DFT results

| compound | space group | theory | atomic volume [Å³ per atom] |
|---|---|---|---|
| FeCo<sub>10</sub>Ni | Pmm2, #25 | PBEsol | 10.4 |
| Mg2SeTe | P4/mmm | r2SCAN | 23.5 |
| NaReSiO<sub>6</sub> | P-1, #2 | r2SCAN | 15.3 |
| Co3C | Pnma | r2SCAN | 9.0 |